{"formula": "orthorhombic RuPtRhAl₃", "sg": "No. 38", "xc": "PET-MAD-S 1.6 (machine-learned potential)", "unit cell volume [Å³]": 169.5, "number of atoms in the cell": 12}